Simulation summary

Within hybrid DFT (HSE06), a (10-10)-oriented surface of wurtzite CuI (space group P6_3mc, No. 186) (outermost layer CuI, subsurface CuI, from the bulk band edges) is found to have an E_vac − E_CBM of 2.81 eV. Measurements on CuI (F-43m) find a surface electron affinity of 3 eV. GaAl4N5 (space group R3m) was studied in DFT (PBEsol) (remark: doubtful), where its lattice thermal conductivity parallel to c (300 K) equals 58.12 W/m-K. A neutral silicon-on-chlorine antisite (site 1 of 2) in SiCl2 (space group Pnma, No. 62) (24 atoms/cell) was studied in DD-r2SCANH (remark: doubtful), where its calculated largest spacing between adjacent energy levels near the Fermi level equals 2.208 eV. Within DFT (r2SCAN), YAsS (space group Pnma, No. 62) is found to have an As–As nearest-neighbor distance of 2.54 Å and a closest Y–S contact distance of 2.79 Å. CuKTe (space group P6_3/mmc, No. 194) was studied in HSE03, where its calculated smallest direct gap equals 1.473 eV. TaFeCa2O6 (space group P2_1/m, No. 11) was studied in hybrid DFT (HSE06), where its calculated energy gap equals 3.44 eV. Within DFT (r2SCAN), a (110)-oriented surface of AlPr2Ge6 (space group C2/m, No. 12) (outermost layer Ge, subsurface Pr) is found to have a WF of 3.70 eV. monoclinic AgCNS (shear strain of +4.5% between the [010] and [100] directions) was studied in DFT (r2SCAN) (remark: doubtful: it relaxed to a cell whose proportions differ from the given one's by over 8%), where its ε(0) equals 10.7. Within r2SCAN+rVV10, C8H13NO5S (space group Cmc2_1, No. 36) is found to have a stiffness coefficient c11 of 34.3 GPa, a stiffness coefficient c12 of 2.9 GPa, a stiffness coefficient c13 of 6.0 GPa, a stiffness coefficient c22 of 22.7 GPa, a stiffness coefficient c23 of 8.6 GPa and a stiffness coefficient c33 of 33.6 GPa. Ni2TcB2 (space group Pmmm, No. 47) was studied in DFT (r2SCAN), where its net magnetization equals 0.00 μ_B/atom. a Ni3Sn4/β-Ga2O3(100) stack was studied in r2SCAN with HSE06 band edges (remark: this method failed its lab check), where its n-type Schottky barrier equals 0.53 eV and its p-type Schottky barrier equals 3.66 eV. VPt (space group Pm-3m) (on the lattice of TiPt) was studied in GAM, where its near-Fermi-level density of states (DOS, window half-width ≈ 0.2 eV) equals 1.444 states/eV per atom, its mean carrier speed at the Fermi energy equals 2.653 10⁵ m/s, its spin polarisation in the vicinity of the Fermi level equals 53.55 % and its largest local spin magnetic moment μ_spin equals 2.127 μ_B.